DFT results

Y3Mg4 (P6_3/m) | r2SCAN meta-GGA | ρ × λ (worst axis): 33.4 ×10⁻¹⁶ Ω m² | transport spin polarization: -8 %
Nd2Cu(SO4)2(TeO3)2 (P-1), at 300 K | r2SCAN meta-GGA | v_median of heat-carrying phonons: 2.3 km s⁻¹ | median relaxation time of heat-carrying phonons: 7.9 ps
LuPd2Si2 (I4/mmm) | r2SCAN meta-GGA | room-temperature resistivity: 15.5 μΩ·cm
KBa3NpS6 (R-3c) | r2SCAN+rVV10 | formation energy: -2.10 eV per atom